Within r²SCAN, Hf3Co2Cu (space group Cmmm) is found to have a magnetic moment per formula unit of 1.28 μB.